Simulation summary

## Rb2CaCl2I2 (I4/mmm)
GGA-PBEsol results
ΔH_f: -2.02 eV atom⁻¹

## h-boron nitride (P6_3/mmc, No. 194), +0.5% uniaxial strain along [11-20]
r2SCAN+rVV10 results
E(ε) − E(0): 0.557 meV/atom
uniaxial stress σ (positive in tension): 4.410 GPa

## ordered Mg2In1.5Ga1.5 (I-43d, No. 220)
r²SCAN results
N_5s(E_F) of In in states/(eV·In atom): 0.13
N_5p(E_F) of In in states/(eV·In atom): 0.28
N_4s(E_F) of Ga in states/(eV·Ga atom): 0.12
N_4p(E_F) of Ga in states/(eV·Ga atom): 0.27

## hafnium oxide (Hf5O2) (C2/c, No. 15)
GGA-PBEsol results
phonon-limited resistivity along the most conductive direction at 300 K: 47.68 μΩ-cm
ratio of the largest to the smallest principal resistivity: 2.04
Ziman resistivity ρ_e-ph at T = 77 K: 11.44 μΩ-cm
temperature coefficient of the phonon-limited resistivity at 300 K: 0.370 % per K
Drude scattering time τ at 300 K: 19.2 fs
ħω_p (PBEsol): 1.91 eV

## tetragonal ZrO2(101)/rhombohedral Cs2O(0001) stack
r2SCAN+rVV10 with HSE06 band edges results
valence band step from the substrate to the film: -4.85 eV
conduction band step from the substrate to the film: -1.43 eV

## PbCdSe2 (Pmc21)
r²SCAN results
remark: without LO-TO splitting
highest Γ-point phonon frequency: 190 cm^-1

## C40 VSi2 (P6222)
r²SCAN results
ΔH_f: -0.47 eV atom⁻¹
measured: formation enthalpy -125.52 kJ/mol (298 K)

## Dy2NiAs2 (P63/mmc), (10-12) surface, no spin
r²SCAN results
electron work function: 2.77 eV